{"compound": "monoclinic SnSi3Ge4", "space_group": "Pm", "method": "DFT-PBEsol", "unit cell volume [Å³]": 184.0, "number of formula units Z": 1}
{"compound": "ScCuSe2", "space_group": "Pnma", "method": "DFT-r2SCAN", "volume of the unit cell [Å³]": 332.5, "number of formula units Z": 4}
{"compound": "orthorhombic SnHfPb2O6", "space_group": "Pmm2", "method": "DFT-PBE", "cell volume [Å³]": 144.3, "number of formula units Z": 1}
{"compound": "monoclinic PtGe3SSe3", "space_group": "Cm", "method": "DFT-PBEsol", "cell volume (16 atoms) [Å³]": 353.3}